DFT results

silicon-carbon-oxygen-hydrogen glass (24 at.% Si, 52 at.% C, 5 at.% O and 19 at.% H, density 2.405 g/cm³) by r2SCAN+rVV10 (remark: a learned potential made the glass) → Cahill-Watson-Pohl minimum thermal conductivity at T = 300 K 1.7 W/(m K), Cahill-Pohl minimum thermal conductivity at high temperature 2.5 W/(m K), longitudinal sound velocity 9.47 km s⁻¹, shear wave velocity 5.59 km s⁻¹
SiCN:H glass (17 at.% Si, 65 at.% C, 11 at.% N and 7 at.% H, density 2.891 g/cm³) by r2SCAN+rVV10 (remark: a learned potential made the glass; the alloy has partly unmixed) → Cahill-Watson-Pohl minimum thermal conductivity at T = 300 K 1.8 W/(m K), Cahill-Pohl minimum thermal conductivity at high temperature 3.6 W/(m K), longitudinal sound velocity 12.0 km s⁻¹, shear wave velocity 7.03 km s⁻¹
germanium-selenium glass (9 at.% Ge and 91 at.% Se) by r2SCAN+rVV10 (remark: a learned potential made the glass; its conductivities tend to be high) → Cahill-Watson-Pohl minimum thermal conductivity at T = 300 K 0.22 W/(m K), Cahill-Pohl minimum thermal conductivity at high temperature 0.23 W/(m K), longitudinal sound velocity 1.96 km s⁻¹, shear wave velocity 1.03 km s⁻¹
In$_{34.8}$Hf$_{4.3}$O$_{60.9}$ glass by r2SCAN+rVV10 (remark: a learned potential made the glass) → Cahill-Watson-Pohl minimum thermal conductivity at T = 300 K 0.85 W/(m K), Cahill-Pohl minimum thermal conductivity at high temperature 0.94 W/(m K), longitudinal sound velocity 4.69 km s⁻¹, shear wave velocity 2.40 km s⁻¹
amorphous Ta92Zr8 oxide by r2SCAN+rVV10 (remark: a learned potential made the glass) → Cahill-Watson-Pohl minimum thermal conductivity at T = 300 K 0.77 W/(m K), Cahill-Pohl minimum thermal conductivity at high temperature 0.82 W/(m K), longitudinal sound velocity 4.08 km s⁻¹, shear wave velocity 2.24 km s⁻¹
amorphous Hf73Ti27 oxide by r2SCAN+rVV10 (remark: a learned potential made the glass) → Cahill-Watson-Pohl minimum thermal conductivity at T = 300 K 0.98 W/(m K), Cahill-Pohl minimum thermal conductivity at high temperature 1.1 W/(m K), longitudinal sound velocity 5.10 km s⁻¹, shear wave velocity 2.61 km s⁻¹
In$_{15.3}$Si$_{8.9}$Ga$_{8.2}$Sn$_{4.8}$O$_{62.8}$ glass by r2SCAN+rVV10 (remark: a learned potential made the glass) → Cahill-Watson-Pohl minimum thermal conductivity at T = 300 K 0.91 W/(m K), Cahill-Pohl minimum thermal conductivity at high temperature 1.0 W/(m K), longitudinal sound velocity 5.02 km s⁻¹, shear wave velocity 2.51 km s⁻¹
Hf$_{27}$Al$_{11.6}$O$_{41.8}$N$_{19.7}$ glass by r2SCAN+rVV10 (remark: a learned potential made the glass) → Cahill-Watson-Pohl minimum thermal conductivity at T = 300 K 1.0 W/(m K), Cahill-Pohl minimum thermal conductivity at high temperature 1.1 W/(m K), longitudinal sound velocity 5.29 km s⁻¹, shear wave velocity 2.76 km s⁻¹
Ge$_5$Si$_2$Se$_3$ glass by r2SCAN+rVV10 (remark: a learned potential made the glass; its conductivities tend to be high) → Cahill-Watson-Pohl minimum thermal conductivity at T = 300 K 0.54 W/(m K), Cahill-Pohl minimum thermal conductivity at high temperature 0.57 W/(m K), longitudinal sound velocity 3.99 km s⁻¹, shear wave velocity 2.32 km s⁻¹
Al$_{21.4}$Ti$_{15.5}$O$_{63.1}$ glass by r2SCAN+rVV10 (remark: a learned potential made the glass) → Cahill-Watson-Pohl minimum thermal conductivity at T = 300 K 1.3 W/(m K), Cahill-Pohl minimum thermal conductivity at high temperature 1.7 W/(m K), longitudinal sound velocity 7.26 km s⁻¹, shear wave velocity 3.87 km s⁻¹
amorphous Si88Ti7Al5 oxide by r2SCAN+rVV10 (remark: a learned potential made the glass) → Cahill-Watson-Pohl minimum thermal conductivity at T = 300 K 1.0 W/(m K), Cahill-Pohl minimum thermal conductivity at high temperature 1.2 W/(m K), longitudinal sound velocity 5.76 km s⁻¹, shear wave velocity 3.44 km s⁻¹
amorphous Si60Al40 oxynitride with 11% N by r2SCAN+rVV10 (remark: a learned potential made the glass) → Cahill-Watson-Pohl minimum thermal conductivity at T = 300 K 1.2 W/(m K), Cahill-Pohl minimum thermal conductivity at high temperature 1.5 W/(m K), longitudinal sound velocity 6.98 km s⁻¹, shear wave velocity 3.99 km s⁻¹
gallium-arsenic-selenium glass (20 at.% Ga, 44 at.% As and 36 at.% Se) by r2SCAN+rVV10 (remark: a learned potential made the glass; its conductivities tend to be high) → Cahill-Watson-Pohl minimum thermal conductivity at T = 300 K 0.36 W/(m K), Cahill-Pohl minimum thermal conductivity at high temperature 0.37 W/(m K), longitudinal sound velocity 2.80 km s⁻¹, shear wave velocity 1.54 km s⁻¹
Al$_{17.9}$La$_{9.3}$B$_{6.2}$Si$_{5.4}$O$_{61.1}$ glass by r2SCAN+rVV10 (remark: a learned potential made the glass) → Cahill-Watson-Pohl minimum thermal conductivity at T = 300 K 1.0 W/(m K), Cahill-Pohl minimum thermal conductivity at high temperature 1.2 W/(m K), longitudinal sound velocity 5.65 km s⁻¹, shear wave velocity 3.05 km s⁻¹
La$_{30.4}$Sc$_{9.6}$O$_{60}$ glass by r2SCAN+rVV10 (remark: a learned potential made the glass) → Cahill-Watson-Pohl minimum thermal conductivity at T = 300 K 0.76 W/(m K), Cahill-Pohl minimum thermal conductivity at high temperature 0.82 W/(m K), longitudinal sound velocity 4.67 km s⁻¹, shear wave velocity 2.34 km s⁻¹